DFT results

YMg2Ni9 (space group R-3m)
functional: r²SCAN
net magnetic moment: 3.25 μB/formula unit

Heusler AlHfCu₂
functional: r²SCAN
magnetic moment per formula unit: 0.00 μB

spinel mercury chromium sulfide
functional: PBEsol
total magnetic moment: 5.98 μB per formula unit

tetragonal Pt₆Co₆WMoTi₂ (space group #121)
functional: r²SCAN
remark: another spin order may be lower
magnetic moment: 7.89 μB/formula unit

monoclinic SnGaTi (space group #3)
functional: r²SCAN
net magnetic moment: 0.1 μB per formula unit

WO(PO4) (space group Pna21)
functional: r2SCAN+U
magnetic moment: 1.00 μB/formula unit

monoclinic ScBiTe₃ (space group #11)
functional: r2SCAN+rVV10
total spin moment: 0.00 μB/formula unit

monoclinic Cu₄GeS₄ (space group #14)
functional: HSE06
net magnetic moment: 0.00 μB per formula unit

trigonal Zr₂HfC₃ (space group #164)
functional: OFR2
total spin moment: 0.00 μB per formula unit

orthorhombic Al₆Cu₂Ni₄La (space group #71)
functional: PBE
total moment μ_tot: 0.00 μB per formula unit

trigonal Bi₃Ag (space group #164)
functional: r2SCAN+rVV10
magnetic moment: 0.00 μB per formula unit

rhombohedral Cr₃TiO₆ (space group #146)
functional: r²SCAN
remark: another spin order may be lower
magnetic moment per formula unit: 4.00 μB